Crystal; Space group; System; Method; Remark; Result
ZnCu₂SiSe₂S₂; C2; point defect N_Se; r²SCAN with HSE06 band edges; further charges may be stable; "acceptor ionization energy (0/-) 0.46 eV; charge-state transition level (0/-) under the CBM 1.59 eV"
AlGaO₃; Pna2₁; point defect Hᵢ; HSE06; -; "charge-state transition level (+/-) referenced to the VBM 4.80 eV; charge-state transition level (+/-) under the CBM 0.48 eV"
o-HfO₂; Pca2₁; Sc_Hf-La_Hf complex; r²SCAN; "the host may rearrange around La_Hf–Sc_Hf(+1); the host may rearrange around La_Hf–Sc_Hf(0)"; charge-state transition level (+/0) referenced to the VBM -0.06 eV
hexagonal La₂O₃; P3̄m1; Y_La-N_O complex; r²SCAN; "the host may rearrange around N_O–Y_La(+4); the host may rearrange around N_O–Y_La(+3)"; charge-state transition level (4+/3+) referenced to the VBM 0.88 eV